DFT results

glassy 54ZnO–30GeO2–16SnO2 (mol%) | r2SCAN+rVV10 (remark: a learned potential made the glass) | mean Born charge (Ge): 3.48 e | mean Born charge (O): -1.94 e | mean Born charge (Sn): 3.93 e | mean Born charge (Zn): 2.18 e
monoclinic ZrO2 (P21/c), substitutional Hf impurity at the Zr site neighboring a substitutional Ga impurity at the Zr site | r2SCAN meta-GGA (remark: the host may rearrange around Ga_Zr–Hf_Zr(+1)) | transition level above valence band (+1/0): -0.06 eV
Ba2GeP2 (P21/c), at a temperature of 600 K | r2SCAN+rVV10 | cubic forces at classical thermal displacements percent of harmonic: 27 | four phonon percent of heat carrying phonons scattering: 10 | tunnelling percent of conductivity: 13
Ca4ZnGa2 (R-3m) | r2SCAN meta-GGA | unscreened plasma energy of free electrons: 2.62 eV | least unscreened plasma energy over polarisations: 2.53 eV | lowest plasmon: 10.93 eV | plasmonic quality −ε1/ε2 at 633 nm: 0.17 | sunlight absorbed by an opaque piece: 43 % | daylight through a 10 nm film: 34 %
KNO2 (P21/c) | r2SCAN meta-GGA | energy above hull: 16 meV/atom | cohesive energy: 3.81 eV/atom | density: 2.01 g/cm³ [experiment: KNO2 (phase not stated): density = 1.915 g/cm³ (298 K)]
Zr3Br2Cl4 (P3m1) | r2SCAN+rVV10 | energy above hull: 16 meV/atom | cohesive energy: 4.76 eV/atom | density: 4.59 g/cm³
hexagonal GaN (0001)A/orthorhombic Li3PO4 (101) junction | r2SCAN+rVV10 | work of separation: 1.72 J/m² | shortest distance across: 1.88 Å | interface dipole: 0.00 eV
NiRhSe6 (P-1) | r2SCAN meta-GGA | shear modulus: 27.0 GPa | Young's modulus: 64.7 GPa | Poisson ratio: 0.20 | density: 5.73 g/cm³ | hydrostatic bulk modulus: 22.5 GPa | universal anisotropy index: 6.5
KBiSn2F8 (P2/m) | r2SCAN+rVV10 | quadrupole coupling size (Bi): 340 MHz | highest NQR line (Bi): 56.6 MHz | field gradient Vzz (Sn): -21.4 ×10²¹ V/m² | field gradient's asymmetry (Sn): 0.02
InRuAs (P-62m) | DFT (PBEsol) | volume: 17.2 Å³/atom
MgB4 (Pnma) | rVV10 | formation energy: -0.13 eV/atom [experiment: formation enthalpy = -25.1 kcal/mol, or -0.218 eV/atom (298 K, high-temperature equilibrium)]
La2CuZrO6 (P21/m) | r2SCAN+U | mean Bader charge (La): 2.15 e | mean Bader charge (Cu): 1.15 e | mean Bader charge (Zr): 2.64 e | mean Bader charge (O): -1.35 e